Calculated properties

AlSi$_{4}$Mo$_{5}$ (space group P4/mmm) by GGA-PBEsol => unit cell volume (10 atoms) 140.7 Å³